{"compound": "tetragonal Pt5IrNb2", "space_group": "I4/mmm, #139", "system": "-3% uniaxial strain parallel to [100]", "method": "r2SCAN meta-GGA", "unit-cell parameter c [angstrom]": 8.126, "mass density [g/cm^3]": 18.30, "mean distance to the closest neighbouring atom [angstrom]": 2.700, "shortest Ir–neighbor distance in the first coordination shell [angstrom]": 2.700, "longest Ir–X distance (X = first-shell neighbor) [angstrom]": 2.812, "mean lateral strain ε_lat [%]": 0.936}
{"compound": "orthorhombic Pa2O2Cl5", "space_group": "Cmmm, #65", "method": "r2SCAN+rVV10", "volume per atom [Å³ per atom]": 27.1}
{"compound": "tetragonal Ni2CrMo", "space_group": "I4/mmm, #139", "method": "r2SCAN meta-GGA", "reflectivity (450 nm) [%]": 61, "reflectivity (550 nm) [%]": 65, "reflectivity (633 nm) [%]": 65, "reflectivity (650 nm) [%]": 65}
{"compound": "amorphous Hf72Sr28 oxynitride with 18% N", "method": "r2SCAN+rVV10", "remark": "a learned potential made the glass; this method failed its lab check; its conductivities tend to be low", "vibrational thermal conductivity at 100 K in the Allen–Feldman model [W/mK]": 0.395, "vibrational thermal conductivity at 150 K in the Allen–Feldman model [W/mK]": 0.516, "vibrational thermal conductivity at 200 K in the Allen–Feldman model [W/mK]": 0.604, "vibrational thermal conductivity at 250 K in the Allen–Feldman model [W/mK]": 0.667, "vibrational thermal conductivity at 400 K in the Allen–Feldman model [W/mK]": 0.767, "vibrational thermal conductivity at 500 K in the Allen–Feldman model [W/mK]": 0.797}